Computed values

When MnHgSSe in P3m1 is calculated with PBEsol+SOC (remark: not the ground state), the total spin moment is 4.97 μB per formula unit.
We ran r2SCAN on boron sulfide in #8 and found that its magnetic moment is 0.00 μB per formula unit.
We ran rev-vdW-DF2 on CaGeBi in #63 and found that its net magnetic moment is 0.00 μB/formula unit.
When Li<sub>2</sub>In<sub>3</sub> in #65 is calculated with r2SCAN, the magnetic moment is 0.00 μB/formula unit.
When Ca<sub>7</sub>AlIr<sub>16</sub>O<sub>48</sub> in #8 is calculated with r2SCAN (remark: the magnetic order is undecided), the magnetic moment per formula unit is 1.00 μB.
We ran BEEF-vdW on Ni2Pd2Cu in Cmcm (remark: another spin order may be lower) and found that its net magnetic moment is 1.78 μB/formula unit.
We ran LAK on MoPt<sub>3</sub>Co<sub>2</sub> in #187 (remark: another spin order may be lower) and found that its magnetic moment is 4.88 μB/formula unit.
We ran r2SCAN on Ba<sub>3</sub>Ga<sub>4</sub>O<sub>9</sub> in #2 and found that its magnetic moment per formula unit is 0.00 μB.
We ran r2SCANh on pseudobrookite Ga<sub>2</sub>TiO<sub>5</sub> and found that its total magnetic moment per formula unit is 0.00 μB.
When HfCo<sub>2</sub>P<sub>2</sub> in #139 is calculated with PBEsol+SOC (remark: other calculations of this phase find no net moment), the magnetic moment per formula unit is 0.91 μB.
When TcNiSi<sub>2</sub> in #62 is calculated with r2SCAN, the net magnetic moment is 0.00 μB per formula unit.
We ran r2SCAN on CuH in P63mc and found that its magnetic moment is 0.00 μB/formula unit.